Computed values

zircon-type scandium orthoarsenate, Mg substituting for Sc (Mg_{Sc}) by r2SCAN with HSE06 band edges → number of unpaired spins in charge state +2 1, number of unpaired spins in charge state +1 0.00, number of unpaired spins in charge state 0 1, number of unpaired spins in charge state -1 0.00
LiTiF₅ in C2/c, monoclinic, Nb substituting for Ti (Nb_{Ti}) by r2SCAN with HSE06 band edges (remark: further charges may be stable) → number of unpaired spins in charge state +1 0.00, number of unpaired spins in charge state 0 1